InSI in P21/c, no. 14 by DFT-HSE06 (remark: without LO-TO splitting) → highest zone-center phonon frequency 338 cm⁻¹
hedenbergite (CaFeSi2O6) by r²SCAN+U (remark: without LO-TO splitting) → highest zone-center phonon frequency 1055 cm⁻¹